{"formula": "Ag2HgGeTe2Se2", "sg": "C2", "case": "holes", "xc": "r2SCAN + spin-orbit coupling", "remark": "The undoped crystal's own electrons and holes change the coefficient by 10 μV/K or more up to 10¹⁸ per cm³ at 300 K, up to 10¹⁹ at 600 K and up to 10²⁰ at 900 K, and the second set's often at heavier doping and lower temperature too. Those values, of which some even have their sign reversed, hang on the gap, and on giving electrons and holes the same relaxation time. r2SCAN usually makes a gap too narrow. HSE06 gives these bands a gap of 0.46 eV", "largest ratio of power factor to scattering time at room temperature [×10¹⁰ W/(m K² s)]": 12, "largest ratio of power factor to scattering time at 600 K [×10¹⁰ W/(m K² s)]": 31, "largest ratio of power factor to scattering time at 900 K [×10¹⁰ W/(m K² s)]": 49}
{"formula": "PdGeS3", "sg": "C2/m", "case": "electrons", "xc": "r2SCAN + spin-orbit coupling", "largest ratio of power factor to scattering time at 600 K [×10¹⁰ W/(m K² s)]": 30, "largest ratio of power factor to scattering time at 900 K [×10¹⁰ W/(m K² s)]": 48}
{"formula": "Mg2HfTiN4", "sg": "P2/m", "case": "electrons", "xc": "HSE06 + spin-orbit coupling", "largest ratio of power factor to scattering time at room temperature [×10¹⁰ W/(m K² s)]": 9.7, "largest ratio of power factor to scattering time at 600 K [×10¹⁰ W/(m K² s)]": 30, "largest ratio of power factor to scattering time at 900 K [×10¹⁰ W/(m K² s)]": 55}
{"formula": "Ag2CdGeS4", "sg": "Pmn21", "case": "electrons", "xc": "r2SCAN + spin-orbit coupling", "largest ratio of power factor to scattering time at room temperature [×10¹⁰ W/(m K² s)]": 1.6, "largest ratio of power factor to scattering time at 600 K [×10¹⁰ W/(m K² s)]": 4.4, "largest ratio of power factor to scattering time at 900 K [×10¹⁰ W/(m K² s)]": 7.9}
{"formula": "AlGaZnTeSe3", "sg": "P1", "case": "n-type carriers", "xc": "HSE06 + spin-orbit coupling", "largest ratio of power factor to scattering time at room temperature [×10¹⁰ W/(m K² s)]": 7.1, "largest ratio of power factor to scattering time at 600 K [×10¹⁰ W/(m K² s)]": 25, "largest ratio of power factor to scattering time at 900 K [×10¹⁰ W/(m K² s)]": 49}
{"formula": "SnAu2S3", "sg": "Cmc21", "case": "n-type carriers", "xc": "HSE06 + spin-orbit coupling", "largest ratio of power factor to scattering time at room temperature [×10¹⁰ W/(m K² s)]": 12, "largest ratio of power factor to scattering time at 600 K [×10¹⁰ W/(m K² s)]": 27, "largest ratio of power factor to scattering time at 900 K [×10¹⁰ W/(m K² s)]": 36}
{"formula": "TiAg2F6", "sg": "P42/mnm", "case": "hole-type charge carriers", "xc": "HSE06 + spin-orbit coupling", "remark": "The holes are so heavy that they may hop rather than move in bands, which the calculation assumes", "largest ratio of power factor to scattering time at room temperature [×10¹⁰ W/(m K² s)]": 9.3, "largest ratio of power factor to scattering time at 600 K [×10¹⁰ W/(m K² s)]": 10, "largest ratio of power factor to scattering time at 900 K [×10¹⁰ W/(m K² s)]": 9.6}
{"formula": "Ca3SeS2", "sg": "P-3m1", "case": "n-type carriers", "xc": "r2SCAN + spin-orbit coupling", "largest ratio of power factor to scattering time at room temperature [×10¹⁰ W/(m K² s)]": 11, "largest ratio of power factor to scattering time at 600 K [×10¹⁰ W/(m K² s)]": 30, "largest ratio of power factor to scattering time at 900 K [×10¹⁰ W/(m K² s)]": 54}
{"formula": "Nb2LaRb2O7Cl", "sg": "P4/mmm", "case": "n-type carriers", "xc": "r2SCAN + spin-orbit coupling", "largest ratio of power factor to scattering time at room temperature [×10¹⁰ W/(m K² s)]": 7.0, "largest ratio of power factor to scattering time at 600 K [×10¹⁰ W/(m K² s)]": 15, "largest ratio of power factor to scattering time at 900 K [×10¹⁰ W/(m K² s)]": 21}
{"formula": "Ac2O3", "sg": "P-3m1", "case": "electrons", "xc": "r2SCAN + spin-orbit coupling", "maximum PF/τ at room temperature with a Seebeck coefficient of at least 100 μV/K in magnitude [×10¹⁰ W/(m K² s)]": 19}
{"formula": "TlSc3C", "sg": "Pm-3m", "case": "hole-type charge carriers", "xc": "HSE06 + spin-orbit coupling", "maximum PF/τ at 600 K with a Seebeck coefficient of at least 100 μV/K in magnitude [×10¹⁰ W/(m K² s)]": 18}
{"formula": "PtMgLa2O6", "sg": "P21/c", "case": "hole-type charge carriers", "xc": "HSE06 + spin-orbit coupling", "largest ratio of power factor to scattering time at room temperature [×10¹⁰ W/(m K² s)]": 5.2, "largest ratio of power factor to scattering time at 600 K [×10¹⁰ W/(m K² s)]": 9.2, "largest ratio of power factor to scattering time at 900 K [×10¹⁰ W/(m K² s)]": 10}
{"formula": "K2ZnTe2", "sg": "Ibam", "case": "electrons", "xc": "r2SCAN + spin-orbit coupling", "largest ratio of power factor to scattering time at room temperature [×10¹⁰ W/(m K² s)]": 4.8, "largest ratio of power factor to scattering time at 600 K [×10¹⁰ W/(m K² s)]": 15, "largest ratio of power factor to scattering time at 900 K [×10¹⁰ W/(m K² s)]": 25}
{"formula": "Li2GeO3", "sg": "Cmc21", "case": "n-type carriers", "xc": "r2SCAN + spin-orbit coupling", "largest ratio of power factor to scattering time at room temperature [×10¹⁰ W/(m K² s)]": 3.0, "largest ratio of power factor to scattering time at 600 K [×10¹⁰ W/(m K² s)]": 8.3, "largest ratio of power factor to scattering time at 900 K [×10¹⁰ W/(m K² s)]": 15}
{"formula": "In2CdSe4", "sg": "I-42m", "case": "hole-type charge carriers", "xc": "HSE06 + spin-orbit coupling", "largest ratio of power factor to scattering time at room temperature [×10¹⁰ W/(m K² s)]": 7.8, "largest ratio of power factor to scattering time at 600 K [×10¹⁰ W/(m K² s)]": 27, "largest ratio of power factor to scattering time at 900 K [×10¹⁰ W/(m K² s)]": 49}
{"formula": "Cs2PtCl4", "sg": "P4/mmm", "case": "holes", "xc": "HSE06 + spin-orbit coupling", "remark": "The holes are so heavy that they may hop rather than move in bands, which the calculation assumes", "largest ratio of power factor to scattering time at room temperature [×10¹⁰ W/(m K² s)]": 3.6, "largest ratio of power factor to scattering time at 600 K [×10¹⁰ W/(m K² s)]": 4.6, "largest ratio of power factor to scattering time at 900 K [×10¹⁰ W/(m K² s)]": 4.6}
{"formula": "GaInAg2Te4", "sg": "I-42m", "case": "hole-type charge carriers", "xc": "HSE06 + spin-orbit coupling", "maximum PF/τ at room temperature with a Seebeck coefficient of at least 100 μV/K in magnitude [×10¹⁰ W/(m K² s)]": 4.4, "maximum PF/τ at 600 K with a Seebeck coefficient of at least 100 μV/K in magnitude [×10¹⁰ W/(m K² s)]": 17, "maximum PF/τ at 900 K with a Seebeck coefficient of at least 100 μV/K in magnitude [×10¹⁰ W/(m K² s)]": 37}
{"formula": "jadeite (NaAlSi2O6)", "sg": "C2/c", "case": "holes", "xc": "HSE06 + spin-orbit coupling", "largest ratio of power factor to scattering time at room temperature [×10¹⁰ W/(m K² s)]": 12, "largest ratio of power factor to scattering time at 600 K [×10¹⁰ W/(m K² s)]": 21, "largest ratio of power factor to scattering time at 900 K [×10¹⁰ W/(m K² s)]": 22}
{"formula": "BiBa5SbO2", "sg": "P4/mmm", "case": "hole-type charge carriers", "xc": "r2SCAN + spin-orbit coupling", "remark": "The undoped crystal's own electrons and holes change the coefficient by 10 μV/K or more up to 10¹⁸ per cm³ at 600 K and up to 10¹⁹ at 900 K, and the second set's often at heavier doping and lower temperature too. Those values, of which some even have their sign reversed, hang on the gap, and on giving electrons and holes the same relaxation time. r2SCAN usually makes a gap too narrow. HSE06 gives these bands a gap of 0.52 eV", "maximum PF/τ at room temperature with a Seebeck coefficient of at least 100 μV/K in magnitude [×10¹⁰ W/(m K² s)]": 2.9}
{"formula": "6H-ZnSe", "sg": "P63mc", "case": "hole-type charge carriers", "xc": "r2SCAN + spin-orbit coupling", "largest ratio of power factor to scattering time at room temperature [×10¹⁰ W/(m K² s)]": 5.6, "largest ratio of power factor to scattering time at 900 K [×10¹⁰ W/(m K² s)]": 28}
{"formula": "PdFeHf2Sb2", "sg": "I-42d", "case": "n-type carriers", "xc": "r2SCAN + spin-orbit coupling", "remark": "The undoped crystal's own electrons and holes change the coefficient by 10 μV/K or more up to 10¹⁹ per cm³ at 900 K, and the second set's often at heavier doping and lower temperature too. Those values hang on the gap, and on giving electrons and holes the same relaxation time. HSE06 gives these bands a gap of 1.20 eV", "largest ratio of power factor to scattering time at room temperature [×10¹⁰ W/(m K² s)]": 8.3, "largest ratio of power factor to scattering time at 600 K [×10¹⁰ W/(m K² s)]": 30, "largest ratio of power factor to scattering time at 900 K [×10¹⁰ W/(m K² s)]": 56}
{"formula": "HgCdTe2", "sg": "R3m", "case": "electrons", "xc": "HSE06 + spin-orbit coupling", "largest ratio of power factor to scattering time at room temperature [×10¹⁰ W/(m K² s)]": 0.68, "largest ratio of power factor to scattering time at 600 K [×10¹⁰ W/(m K² s)]": 2.0, "largest ratio of power factor to scattering time at 900 K [×10¹⁰ W/(m K² s)]": 3.8}